Computed values

Crystal; Symmetry; Theory; Result
Ag5Au2Te4; C2/m; r2SCAN+rVV10; "reflectance (450 nm) 36 %; reflectance (550 nm) 37 %; reflectance (633 nm) 34 %; reflectance (650 nm) 33 %"
Li2NpSe3; Cmmm; DFT-r2SCAN; "mean Bader basin volume (Li) 4.1 Å³; mean Bader basin volume (Np) 20.2 Å³; mean Bader basin volume (Se) 40.0 Å³"